| compound | space group | method | result |
|---|---|---|---|
| monoclinic ZnMgCd$_4$Se$_5$Te | Cm | PET-OMat-S (machine-learned potential) | volume of the conventional unit cell (24 atoms) 705.8 Å³ |
| orthorhombic AlGa$_3$P$_3$As | Amm2 | GFN1-xTB (tight binding) | volume of the conventional unit cell 358.3 Å³; number of atoms in the cell 16 |
| hexagonal CuFe$_3$Sc$_2$ | P6$_3$/mmc | PBEsol | volume of the conventional unit cell (12 atoms) 163.7 Å³ |
| Ge4SSeTe2 | Cmmm, No. 65 | PBEsol | volume of the conventional unit cell 369.3 Å³; number of atoms in the cell 16 |
| Ru3Co2Al5 | P2/m | PBEsol | volume of the conventional unit cell (10 atoms) 124.9 Å³; volume per atom 12.49 Å³ |
| tetragonal SnNi$_8$ | I4/mmm | PBEsol | volume of the conventional unit cell 202.9 Å³; number of atoms in the cell 18 |
| NbGa2 | Pnma | r²SCAN | volume of the conventional unit cell (Z = 4) 192.7 Å³ |
| rock-salt LuTe | Fm-3m | r²SCAN | volume of the conventional unit cell (8 atoms) 218.1 Å³; volume per atom 27.26 Å³ |